Computed values

## Li2VNbO6 (Fm-3m)
r²SCAN results
unit cell volume: 442.4 Å³
number of atoms in the cell: 40

## AlGaPAs (R3m)
SevenNet-l3i5 (machine-learned potential) results
unit cell volume (hexagonal axes): 264.6 Å³
number of atoms in the cell: 12
volume per atom: 22.05 Å³

## tetragonal La2Pd3IrPb4 (No. 99)
GGA-PBE results
volume of the conventional unit cell: 246.8 Å³
number of formula units Z: 1

## rock-salt LuS
rSCAN results
cell volume V (8 atoms): 154.0 Å³

## orthorhombic Si2CGe (No. 31)
SevenNet-0 (machine-learned potential) results
conventional cell volume: 118.5 Å³
number of atoms in the cell: 8

## tetragonal WRu3Al2 (No. 123)
GGA-PBEsol results
unit cell volume (6 atoms): 82.05 Å³

## rhombohedral MgHgZn3Se5 (No. 160)
MACE-MPA-0 (machine-learned potential) results
cell volume V (hexagonal axes): 773.5 Å³
number of formula units Z: 3

## rhombohedral Ba2Pt3 (No. 166)
HSE results
cell volume V (hexagonal axes): 426.8 Å³
number of atoms in the cell: 15
volume per atom: 28.45 Å³